[r²SCAN] TbAuSi [P63mc, hexagonal]: volume of the conventional unit cell = 124.0 Å³, number of atoms in the cell = 6
[r²SCAN] Cs2HgF6 [Fm-3m]: unit-cell volume = 753.1 Å³, number of atoms in the cell = 36